First-principles data

1. Mn₂(OH)₂BrCl (P3m1, #156): r2SCAN+U+rVV10 mean electron mass 0.38 m_e
2. ZnCrSi₄O₁₀ (P4/ncc, #130): r2SCAN+U mean electron mass 0.56 m_e
3. potassium thallium nickel fluoride K₂TlNiF₆ (R3̄, #148): r2SCAN+U mean electron mass 1.30 m_e
4. rubidium rhodium telluride RbRhTe₂ (R3̄m, #166): M11-L mean electron mass 0.35 m_e
5. Cs2LiCr(CN)6 (P21/c): r²SCAN mean electron mass 4.90 m_e
6. BeZnTe2 (Pna21): HLE17 mean electron mass 0.30 m_e
7. AgC2S2O6F6 (P-1): r2SCAN+rVV10 mean electron mass 6.60 m_e
8. magnesium zirconium titanium oxide Mg₄Zr₃TiO₁₂ (P4/mmm, #123), P = 2 GPa: AM05 mean electron mass 0.28 m_e
9. GeGaBiSe (P3m1, #156): BLYP+D3 (remark: doubtful: it relaxed to a cell whose proportions differ from the given one's by over 8%) mean electron mass 0.18 m_e
10. PrAsO₄ (I4₁/a, #88): r²SCAN mean electron mass 0.91 m_e
11. WMoS₃Te (Pm, #6), atomically thin sheet, 1-layer slab: r2SCAN+D3(BJ) mean electron mass 0.48 m_e
12. rubidium thallium niobium bromide RbTlNbBr₆ (C2/c, #15): r2SCAN+rVV10 mean electron mass 5.20 m_e
13. C₁₄H₈Cl₄N₂OS (P1̄, #2): r2SCAN+rVV10 mean electron mass 7.90 m_e
14. francium americium chloride FrAmCl₃ (I4/mcm, #140): r2SCAN+rVV10 mean electron mass 0.34 m_e
15. magnesium tin sulfide MgSnS₃ (R3̄, #148): r2SCAN+D3(BJ) mean electron mass 0.67 m_e
16. CsAgB2Br8 (P-3): r2SCAN+rVV10 mean electron mass 0.50 m_e